Computed values

DFT-r2SCAN gives K2MgH3F [Immm] (+2% biaxial strain in the (001) plane, other dimensions held) a frequency of the lowest Γ-point optical mode (negative values denote imaginary frequencies) of 106.9 1/cm, a ⟨ε$_∞$⟩ of 2.596 and a mean long-wavelength refractive index of 1.611.
r2SCAN+rVV10 gives Rb$_2$VSe$_2$S [C2/m, no. 12] an energy separation between the two highest valence bands of 0.95 eV.
DFT-r2SCAN predicts that Hf$_4$BN$_3$ [Pm$\bar{3}$m, no. 221] has an rms Fermi velocity of 7.66 10⁵ m/s, a plasma frequency along the a axis of 5.72 eV, a Drude plasma frequency for E ∥ b of 5.72 eV and a plasma energy along the c direction of 5.72 eV.
r2SCAN+rVV10 predicts that Ni5GeS2 [I4/mmm] has a C11 of 192 GPa, a C12 of 51.5 GPa, a C13 of 31.2 GPa, a C33 of 69.7 GPa, a C44 of 26.9 GPa and a C66 of 88.2 GPa.
r2SCAN+U+rVV10 shifted to the HSE06 gap gives LiFeBr$_3$ [Ama2, no. 40] a real part of the refractive index for E ∥ a at 589 nm of 1.98, a refractive index n$_b$ at 589 nm of 1.98 and an index of refraction for c-polarized light (589 nm) of 2.00.
DFT-HSE06 gives a neutral Cl vacancy in a sheet of CaOCl (24-atom cell) a thickness d from the bottommost to the topmost atom of 5.886 Å, an average nearest-neighbor outward relaxation at the defect site of 0.177 Å and a largest displacement magnitude among host-lattice atoms of 0.443 Å.
DFT-PBEsol gives Ba2In3Sn [Cm] an average volume per atom of 32 A^3/atom.
r2SCAN+U predicts that K$_2$Mn$_3$O$_7$ [P$\bar{1}$, no. 2] has a m*$_h$ (6° off [110]) of 9.8 m₀ and a m$_h$* (7° from c*) of 13 m₀.
DFT-r2SCAN gives the dilute limit of As doping in FeSi [Pnma, no. 62] a solution enthalpy ΔH$_{sol}$ of arsenic of -0.01 eV, an As dissolution enthalpy under solute-saturated conditions of 0.10 eV, a volume change per As solute atom of 2.2 Å^3 and a solution enthalpy difference (at saturation minus from the element) of 0.11 eV.
r2SCAN with HSE06 band edges predicts that Mo on Lu's site in Lu2Mo3O12 [Pbcn] has a no-phonon line energy for electron trapping by the defect in charge state +2 of 3.06 eV, a Franck-Condon shift d$_{FC}$ for capture of an electron by a center of charge +2 of 0.68 eV, a ⟨ħω⟩ (e⁻ capture, initial q = +2) of 98 meV, a lower bound to the Huang-Rhys S factor for electron capture at a centre in charge state +2 of 6.9, a classical nonradiative multiphonon (NMP) barrier for electron capture in charge state +2 of 2.08 eV and a luminescence peak if a centre of charge +2 captures an electron radiatively of 2.38 eV.
r2SCAN+U predicts that Mn$_2$InTaO$_6$ [R3, no. 146] has a formation energy of -2.4 eV per atom.
DFT-HSE06 gives Cs4SrCl6 [R-3c] a calculated band gap of 6.4 eV.
DFT-r2SCAN predicts that CsNa$_3$Li$_{12}$Ge$_4$O$_{16}$ [I4/m, no. 87] has a strongest IR peak position of 732 1/cm, an absolute infrared intensity of the most intense band of 1829 km/mol, a combined IR intensity of all vibrational modes of 16263 km/mol and a highest LO frequency of the IR-active modes of 831 1/cm.
DFT-r2SCAN gives CmAtO$_5$ [C2/c, no. 15] a number of electrons in occupied 2p states per O atom of 4.8 and a centroid of the occupied O 2p PDOS (E$_F$ = 0) of -2.37 eV.
r2SCAN+rVV10 gives Cs$_2$CaCdBi$_2$ [P$\bar{4}$m2, no. 115] an energy separation between the two highest valence bands of 0.00 eV.
r2SCAN shifted to the HSE06 gap gives RbCuTiSeS$_2$ [P2$_1$/m, no. 11] a calculated absorption onset relative to the band gap of 0.14 eV, an E$_{onset}$ (direct absorption, α = 10/μm) of 1.82 eV, an α$_{direct}$ at λ = 589 nm of 19 per μm and an ideal solar cell efficiency for a 0.5 μm thick absorber with direct absorption only of 28.3 %.